Crystal, Symmetry, Case, Theory, Result, measured
Yb3O4Br, No. 63, -, r²SCAN+rVV10, D_calc 8.51 g/cm3; E_compound − E_competing phases 21 meV per atom; crystal binding energy relative to isolated atoms 5.73 eV/atom, Yb3O4Br (phase not stated): density = 8.367 g/cm³
CsMn4Cl9, No. 88, -, r²SCAN+U+rVV10, D_calc 3.23 g/cm3; E_compound − E_competing phases 0 meV per atom, density = 3.22 g/cm³ (X-ray density)
CeAlSi2, No. 164, -, r2SCAN, D_calc 4.45 g/cm3; E_compound − E_competing phases -7 meV per atom; crystal binding energy relative to isolated atoms 4.76 eV/atom; D(EF) 0.41 per eV per atom, -
LiTi2Ni3Sb3, No. 119, -, PBE, D_calc 6.79 g/cm3; E_compound − E_competing phases -101 meV per atom; crystal binding energy relative to isolated atoms 4.41 eV/atom; D(EF) 0.08 per eV per atom, -
YCoSn, No. 62, no spin, r2SCAN, D_calc 7.34 g/cm3; crystal binding energy relative to isolated atoms 4.46 eV/atom; D(EF) 0.63 per eV per atom, -
AlSiP, No. 62, -, LAK, D_calc 2.28 g/cm3; E_compound − E_competing phases 122 meV per atom, -
BaPd5Al3, No. 63, -, r2SCAN, D_calc 7.32 g/cm3; E_compound − E_competing phases 81 meV per atom; crystal binding energy relative to isolated atoms 4.45 eV/atom; D(EF) 0.42 per eV per atom, -
Cs2MnCrS4, No. 44, -, r2SCAN, D_calc 3.37 g/cm3; E_compound − E_competing phases 21 meV per atom; crystal binding energy relative to isolated atoms 3.70 eV/atom, -